Task: estimate the mBJ result for AlGa2B2N5 (space group Imm2, orthorhombic) (+5.4% [010]/[001] shear strain).
Answer: median photon energy hν for optical transitions 10.53 eV

Task: estimate the GGA-PBEsol result for ordered Cd0.625Hg0.375S (space group P3m1, trigonal) (P3m1 ordering, 12% unlike pairs).
Answer: median photon energy hν for optical transitions 4.158 eV and energy relative to the P3m1 ordering with 25% unlike pairs -0.532 meV/atom

Q: What does TPSSh give for ordered La2Se1.5S1.5 (space group Pm, monoclinic) (1/1 SL)?
A: The median photon energy hν for optical transitions is 5.471 eV.

Task: estimate the r²SCAN result for ordered Au2Cd0.5Hg0.5Br4 (space group Amm2, orthorhombic) (in the Ag4CdHgBr8 lattice).
Answer: median photon energy hν for optical transitions 6.163 eV

Q: What does r²SCAN give for K3SF (space group Pm-3m, cubic)?
A: The median photon energy hν for optical transitions is 6.542 eV.